Calculated properties

With DFT-r2SCAN, we obtain for BaCuAg (I-4m2) a principal component of the electric field gradient at the copper site of 4.72 ×10²¹ V/m², a Cu-site field-gradient asymmetry parameter of 0.31, a magnitude of C_Q(Cu) of 25.1 MHz, a highest zero-field quadrupole resonance frequency of the Cu nuclei of 12.8 MHz, a principal component of the electric field gradient at the silver site of 10.4 ×10²¹ V/m² and an Ag-site field-gradient asymmetry parameter of 0.06.
Calculations on YMg2CBi (P4/mmm) with DFT-r2SCAN yield a cell volume per atom of 20.2 Å3/atom.
With DFT-r2SCAN, we obtain for Hf and Si on each other's sites in FeB-type HfSi (Pnma) (charge: 0) a formation energy of a pair of neighbouring anti-site defects of 5.69 eV.
With DFT-r2SCAN, we obtain for Al2Rh2Y (I4/mmm) (lattice fixed to that of YCo2Al2) a single-crystal elastic constant C33 of 278.1 GPa, a single-crystal elastic constant C44 of 42.71 GPa, a ν_H of 0.426, a longitudinal wave speed c_L in a polycrystal of 5.874 km s⁻¹, a polycrystalline shear wave velocity of 2.104 km s⁻¹ and a θ_D from elastic constants of 283.5 K.
With r2SCAN+rVV10, we obtain for Al2KNaSb8 (Pm) a D_calc of 4.78 g cm⁻³, an E_hull (compound itself excluded from the hull) of 27 meV atom⁻¹ and an atomisation energy per atom of 2.90 eV/atom.
With revPBE+D3, we obtain for B2 cesium chloride a clamped-ion dielectric permittivity ε(∞) of 2.71. Experiment gives it an electronic permittivity of 2.62.
Calculations on full-Heusler Co2FeAl(100)/monoclinic Al2O3(100) with r2SCAN+rVV10 yield a shortest interfacial contact distance of 2.10 Å and an interface dipole (ID) of 1.10 eV.
Calculations on ScPd3Ga2 (P63/mmc) with DFT-r2SCAN yield a C11 of 240 GPa, a C12 of 119 GPa, a C13 of 99.5 GPa, a C33 of 167 GPa and a C44 of 49.6 GPa.
With DFT-PBEsol, we obtain for AlSSe2TeTlZn (P1) a directional harmonic mean hole mass ⟨1/m_h*⟩⁻¹ of 0.204 m_e, a Voigt–Reuss–Hill shear modulus of 18.49 GPa, a modulus of elasticity (Hill average) of 47.44 GPa, a highest Γ-point phonon frequency of the simulation cell of 404.2 cm-1, an excess enthalpy over a mechanical mixture of P1 ZnTlAlSe3Te and P1 ZnTlAlS3Te of -1.485 meV atom⁻¹ and a ν_H of 0.283.
Calculations on Ag3Y2Zr (P-3m1) (lattice fixed to that of Y2ZrRh3) with DFT-PBEsol yield a density of states N(E) averaged over approximately E_F ± 0.2 eV of 1.010 states/eV per atom, a polarization-averaged intraband plasma energy of 4.874 eV, a ħω_p,ab of 4.931 eV, a c-axis Drude plasma frequency of 4.759 eV, a ⟨ρλ⟩ (orientational average) of 8.722 10⁻¹⁶ Ω m² and a bulk resistivity × MFP, basal plane of 8.667 10⁻¹⁶ Ω m².
Calculations on RhTe2Zr6 (P-62m) with DFT-r2SCAN yield a G of 60.8 GPa, a Young's modulus E of 156 GPa, a lateral contraction ratio ν of 0.29, a D_calc of 7.69 g cm⁻³, a bulk modulus (K) of 122 GPa and an elastic anisotropy (universal index) of 0.09.
Calculations on C3Nb2Zr2 (001) (C2/m) (outermost layer Nb, subsurface C) with DFT-r2SCAN yield a surface energy γ of 2.32 J m⁻².